monoclinic rubidium tellurite (space group P2$_{1}$/c), temperature: 300
functional: Boltzmann equation in r2SCAN
mean fractional phonon linewidth at T = 300 K from r²SCAN Boltzmann transport calculations: 11.8 %